Computed values

Task: estimate the r²SCAN+rVV10 result for C16H10CrO6S (P2_1/m).
Answer: energy offset between the first and second valence bands 0.00 eV

Task: estimate the r²SCAN+rVV10 result for C8H2O4Cl4 (P2_1/c).
Answer: energy offset between the first and second valence bands 0.00 eV

Task: estimate the r²SCAN+rVV10 result for C7H8S (P2_1/c).
Answer: energy offset between the first and second valence bands 0.00 eV

Task: estimate the r2SCAN meta-GGA result for PtSr2O4 (I4_1/acd).
Answer: energy offset between the first and second valence bands 0.00 eV

Task: estimate the r2SCAN meta-GGA result for cubic TiP2O7 (Pa-3).
Answer: energy offset between the first and second valence bands 0.00 eV

Task: estimate the r²SCAN+rVV10 result for ordered Mg0.25Cd0.75Cl2 (R-3m).
Answer: energy offset between the first and second valence bands 0.00 eV

Task: estimate the r²SCAN+rVV10 result for C13H9BrOS (P2_1).
Answer: energy offset between the first and second valence bands 0.00 eV

Q: What does r2SCAN meta-GGA give for Ir5Ta4Sb5 (I-4)?
A: The energy offset between the first and second valence bands is 0.04 eV.

Q: What does r2SCAN meta-GGA give for BaIn(BO3)F2 (P63/m)?
A: The energy offset between the first and second valence bands is 0.00 eV.

Task: estimate the r²SCAN+rVV10 result for BeAg2Cl4 (I-42m).
Answer: energy offset between the first and second valence bands 0.14 eV

Q: What does r²SCAN+rVV10 give for AuYCaTe2Se (Cmcm)?
A: The energy offset between the first and second valence bands is 0.00 eV.

Q: What does r²SCAN+rVV10 give for BeSiSb2 (I-42d)?
A: The energy offset between the first and second valence bands is 0.00 eV.

Q: What does r²SCAN+rVV10 give for LiAgAl2Te4 (I-4)?
A: The energy offset between the first and second valence bands is 0.05 eV.

Task: estimate the r2SCAN meta-GGA result for Cu2NdPrO2S2 (P4mm).
Answer: energy offset between the first and second valence bands 0.00 eV

Task: estimate the r2SCAN meta-GGA result for Fe3Se4S2 (Pm).
Answer: energy offset between the first and second valence bands 0.02 eV

Task: estimate the r²SCAN+rVV10 result for InBa3Sb3 (Pnma).
Answer: energy offset between the first and second valence bands 0.00 eV